| Crystal | Symmetry | System | Functional | Remark | Result |
|---|---|---|---|---|---|
| AgAl₃Au₄Sr₂ | P4̄m2 | - | DFT (r2SCAN) | - | E_form -0.61 eV atom⁻¹ |
| amorphous As45Ge21Se34 | - | - | r²SCAN with HSE06's shift | a learned potential made the glass; this method failed a lab check: Tauc gap, between like materials | calculated optical band gap Eg from the Tauc plot 1.061 eV |
| TiRuO4 | I41/a | - | DFT (r2SCAN) | - | compression modulus 252 GPa |
| Rb2TeF6 | I4/m | - | DFT (r2SCAN) | - | distance to the convex hull 82 meV atom⁻¹; energy of cohesion 3.56 eV atom⁻¹; mass density 3.67 g/cm3; formation energy with SOC -2.550 eV atom⁻¹ |
| MgO₆Sr₂W(1 1 1) surface | Fm3̄m | half a plane of Mg termination above SrO₃, from the bulk band edges | DFT (r2SCAN) | - | valence band maximum below the vacuum level 4.31 eV |
| Au₂InTi₂ | P4/mbm | - | DFT (r2SCAN) | - | Vzz(Ti) 5.84 ×10²¹ V/m²; EFG asymmetry (Ti) 0.27; Ti quadrupolar coupling constant CQ (absolute value) 34.9 MHz; highest nuclear quadrupole resonance frequency of titanium 7.42 MHz; Vzz(In) 4.31 ×10²¹ V/m²; EFG asymmetry (In) 0.00 |
| TaFe2Ru9Ga2Al4 | P-1 | (101) surface | DFT (r2SCAN) | - | specific surface energy 2.77 J/m² |
| Na3GaS3 | P21/c | - | DFT (r2SCAN) | - | E_form -1.23 eV atom⁻¹ |
| Bi₂O₆W | P4₂/mnm | hole transport | HSE06+SOC | - | thermopower S with 1e+18 carriers/cm³ at 900 K 665 uV/K; thermopower S with 1e+19 carriers/cm³ at 900 K 468 uV/K; thermopower S with 1e+20 carriers/cm³ at 900 K 283 uV/K; thermopower S with 1e+21 carriers/cm³ at 900 K 148 uV/K |
| La3MnAlSe7 | P63 | - | r²SCAN+rVV10 | - | n(La 5d) per atom summed over filled states 1.8; n(La 4f) per atom summed over filled states 0.2; occupied La 4f band centre relative to the VBM -1.53 eV; n(Mn 3d) per atom summed over filled states 5.3; occupied Mn 3d band centre relative to the VBM -2.79 eV; n(Al 3p) per atom summed over filled states 1.7 |
| AgGaP₄Si₂(1 0 1) surface | I4̄ | - | r²SCAN+rVV10 | may be polar | specific surface energy 1.10 J/m² |
| Co₂F₈Ge | P1̄ | - | r²SCAN+U | - | largest on-site spin moment (sphere-integrated) 2.63 μB |